| Crystal | Symmetry | Case | Method | Remark | Result | observed |
|---|---|---|---|---|---|---|
| orthorhombic Mg₂GeO₄ | Imma | ε_[001] = +1%, uniaxial | r2SCAN+D3(BJ) | - | computed minimum direct energy gap 3.849 eV | Mg2GeO4 (spinel, Fd-3m): optical gap = 5.1 eV (film, spectroscopic ellipsometry) |
| rhombohedral CaAg₆F₈ | R3̄ | - | r2SCAN+SOC | The undoped crystal's own electrons and holes change the coefficient by 10 μV/K or more up to 10¹⁸ per cm³ at 600 K and up to 10¹⁹ at 900 K, and the second set's often at heavier doping and lower temperature too. Those values, of which some even have their sign reversed, hang on the gap, and on giving electrons and holes the same relaxation time. r2SCAN usually makes a gap too narrow. HSE06 gives these bands a gap of 2.36 eV; The holes are so heavy that they may hop rather than move in bands, which the calculation assumes | undoped Seebeck coefficient α at 600 K (scattering rate ∝ DOS) -825 μV/K; undoped Seebeck coefficient α at 900 K (scattering rate ∝ DOS) -536 μV/K | - |
| amorphous Ta₀.₅Al₀.₃₁Zr₀.₁₉O₂.₁ | - | - | r2SCAN with HSE06's shift | a learned potential made the glass | computed optical band gap Eg from the Tauc plot 4.817 eV; optical constant n at 633 nm 2.024 | - |
| tetragonal Ta₂Ni | I4/mmm | - | r2SCAN meta-GGA | - | density of states within about 0.2 eV of the Fermi energy 0.967 states/eV per atom; average vF 3.855 10⁵ m/s; single-crystal elastic constant C11 227.7 GPa; single-crystal elastic constant C12 215.9 GPa; single-crystal elastic constant C13 182.0 GPa; single-crystal elastic constant C33 297.9 GPa | - |
| monoclinic PmYCl₃ | C2/m | - | r2SCAN+rVV10 | - | effective mass of electrons along the crystallographic b axis 0.98 m_0; electron effective mass at 7° from the c axis 1.6 m_0; effective electron mass at 7° to the a* axis 9.6 m_0 | - |
| rhombohedral CaCu₄As₂ | R3̄m | - | r2SCAN+SOC | The undoped crystal's own electrons and holes change the coefficient by 10 μV/K or more up to 10²¹ per cm³ at 300 K, up to 10²¹ at 600 K and up to 10²¹ at 900 K, and the second set's often at heavier doping and lower temperature too. Those values, of which some even have their sign reversed, hang on the overlap, and on giving electrons and holes the same relaxation time. r2SCAN can close a real gap. HSE06 gives these bands no gap | undoped Seebeck coefficient α at 300 K (scattering rate ∝ DOS) -15 μV/K; undoped Seebeck coefficient α at 600 K (scattering rate ∝ DOS) -29 μV/K; undoped Seebeck coefficient α at 900 K (scattering rate ∝ DOS) -38 μV/K | - |
| monoclinic Mn₃Al₄Si₂ | C2 | - | PBEsol+DMFT at 600 K with a fixed double counting | - | percentage of magnetic-ion-derived states at the poorer edge of the DMFT gap Eg, reported as 0 if Eg is zero or set by a wide band 0.00 %; DMFT average long-lived local moment per Mn atom 0.60 μB | - |
| tetragonal Sr₂Pd₃InSb₄ | P4̄m2 | - | r2SCAN+rVV10 | - | abs. cross section per particle volume (small sphere in water, 400–700 nm) 17 μm²/μm³; abs. cross section per particle volume (small sphere in water, 700–1350 nm) 8.3 μm²/μm³ | - |
| Co2Ni3 | R-3m | - | r2SCAN meta-GGA | - | ρλ along the worst axis 10.4 ×10⁻¹⁶ Ω m²; transport spin polarization Pt 38 % | - |
| monoclinic Li₂NiO₃ | C2/m | at T = 600 K | r2SCAN+U | - | ω at 50% κph accumulation (100 nm grains) 145 1/cm; ω at 90% κph accumulation (100 nm grains) 397 1/cm | - |
| monoclinic Sc₃S₄ | C2/m | isolated Cu solute atom | r2SCAN meta-GGA | it replaces Sc | enthalpy of solution at saturation 1.00 eV; ΔV on adding the solute 3.5 Å³ per solute atom | - |
| MgZnNiTi3O9 | P3 | at 300 K | r2SCAN+U | - | ω at 50% κph accumulation (100 nm grains) 88 1/cm; ω at 90% κph accumulation (100 nm grains) 212 1/cm | - |